Simulation summary

Task: estimate the DFT (r2SCAN) result for K2Tl2CdF6 [C2/m].
Answer: energy above the hull (EAH) 46 meV/atom, E_coh per atom 3.51 eV/atom, calculated density 5.31 g/cm^3 and formation energy with SOC -2.367 eV/atom

Q: What does r²SCAN+U+rVV10 give for C₁₂H₂₀N₂NiO₁₂ [P1̄]?
A: The energy above the hull (EAH) is 104 meV/atom and the calculated density is 1.88 g/cm^3.